Simulation summary

reedmergnerite (NaSi<sub>3</sub>BO<sub>8</sub>) by B3LYP => conventional cell volume 302.9 Å³, number of atoms in the cell 26
L10 TiGa by PET-OMAD-S (machine-learned potential) => conventional cell volume (2 atoms) 30.22 Å³
Pb<sub>5</sub>Ge<sub>2</sub>Si<sub>3</sub> (space group Imm2) by PET-MAD-S 1.6 (machine-learned potential) (remark: doubtful: it relaxed to a cell whose proportions differ from the given one's by over 8%) => conventional cell volume 608.6 Å³, number of formula units Z 2
YAu6Sn (space group C2/m) by DFT (r2SCAN) => conventional cell volume (16 atoms) 309.4 Å³
Y2AgIn2 (space group Cm) by DFT (r2SCAN) => conventional cell volume (40 atoms) 1022 Å³
SnGeS<sub>4</sub> (space group I-4) by PBEsol+D3 (remark: doubtful: it relaxed to a cell whose proportions differ from the given one's by over 8%) => conventional cell volume (12 atoms) 283.6 Å³
PbLa6O4(PO4)4 (space group P-1) by DFT (r2SCAN) => conventional cell volume 435.6 Å³, number of atoms in the cell 31, volume per atom 14.05 Å³
bismuth diselenide (space group R-3m) by rVV10 => conventional cell volume (hexagonal axes, Z = 6) 517.0 Å³
wolframite-type iron orthoniobate by r2SCAN+U => conventional cell volume 131.3 Å³, number of formula units Z 2
C<sub>5</sub>H<sub>5</sub>Br<sub>3</sub>GaN (space group P2<sub>1</sub>/c) by r2SCAN+rVV10 => conventional cell volume (Z = 4) 960.6 Å³
UAuSn (space group P6<sub>3</sub>/mmc) by DFT (r2SCAN) => conventional cell volume (6 atoms) 132.3 Å³
Pt<sub>9</sub>Li<sub>2</sub>Ag (space group P-3m1) by MACE-MPA-0 (machine-learned potential) => conventional cell volume 179.6 Å³, number of formula units Z 1
ZrV<sub>2</sub>O<sub>6</sub>F<sub>2</sub> (space group C2/m) by r2SCAN+D4 => conventional cell volume 339.2 Å³, number of atoms in the cell 22
beryllium selenate (space group I-4) by DFT-PBEsol => conventional cell volume (Z = 2) 157.0 Å³
Lu<sub>2</sub>NiO<sub>5</sub> (space group Immm) by r2SCAN+U => conventional cell volume (Z = 2) 216.2 Å³
AlInPAs (space group Cm) by revPBE+D3(BJ) => conventional cell volume 190.1 Å³, number of atoms in the cell 8, volume per atom 23.76 Å³
Sn<sub>3</sub>MnO (space group Pm-3m) by MACE-MPA-0 (machine-learned potential) => conventional cell volume (Z = 1) 106.2 Å³, volume per atom 21.25 Å³
TaMnFeBe (space group F-43m) by DFT (r2SCAN) => conventional cell volume (16 atoms) 203.5 Å³
MgZnGe4O10 (space group C2) by DFT (r2SCAN) => conventional cell volume 361.2 Å³, number of formula units Z 2
lithium aluminum oxide (space group R-3m) by hybrid DFT (HSE06) => conventional cell volume (hexagonal axes, Z = 3) 116.0 Å³
Tl<sub>7</sub>Fe<sub>2</sub>F<sub>11</sub> (space group Pm) by DFT-PBEsol => conventional cell volume 358.8 Å³, number of atoms in the cell 20
InAuPdSn (space group F-43m) by DFT (r2SCAN) => conventional cell volume 321.2 Å³, number of formula units Z 4, volume per atom 20.07 Å³
B<sub>2</sub>PSb (space group I-42d) by Hartree-Fock => conventional cell volume 237.6 Å³, number of formula units Z 4
Na<sub>2</sub>PbHgCl<sub>6</sub> (space group R3) by vdW-DF2 => conventional cell volume (hexagonal axes, Z = 3) 851.5 Å³, volume per atom 28.38 Å³
Ir<sub>2</sub>CoAl<sub>4</sub> (space group R-3m) by MACE-MPA-0 (machine-learned potential) => conventional cell volume (hexagonal axes, 21 atoms) 306.2 Å³, volume per atom 14.58 Å³
ThInH (space group Cmcm) by DFT (r2SCAN) => conventional cell volume (Z = 4) 239.2 Å³
LiBeAs (space group P4/nmm) by DFT (r2SCAN) => conventional cell volume 86.76 Å³, number of formula units Z 2
Al<sub>4</sub>Sb<sub>3</sub>As (space group P-43m) by DFT-PBEsol => conventional cell volume 221.1 Å³, number of formula units Z 1
SrCaAl<sub>4</sub> (space group F-43m) by DFT (r2SCAN) => conventional cell volume 533.8 Å³, number of formula units Z 4
Ba<sub>3</sub>Sr<sub>3</sub>S<sub>2</sub>Se<sub>4</sub> (space group C2) by HISS => conventional cell volume (Z = 2) 774.9 Å³, volume per atom 32.29 Å³
MgZnO<sub>2</sub> (space group P-4m2) by DFT-PBEsol => conventional cell volume 94.75 Å³, number of atoms in the cell 8
LaPd4Sn6 (space group I-42m) by r2SCAN+D3(BJ) => conventional cell volume 490.9 Å³, number of atoms in the cell 22, volume per atom 22.31 Å³